First-principles data

FeSn₄Ta (P4/nbm); r²SCAN with spin-orbit coupling, self-consistent; self-consistent r2SCAN magnetocrystalline anisotropy constant K -2.70 MJ/m³; self-consistent r2SCAN magnetic anisotropy energy per magnetic atom -2.136 meV
CuMnPo₂ (P4/nmm); r²SCAN with spin-orbit coupling, self-consistent; self-consistent r2SCAN magnetocrystalline anisotropy constant K 3.18 MJ/m³; self-consistent r2SCAN magnetic anisotropy energy per magnetic atom 2.272 meV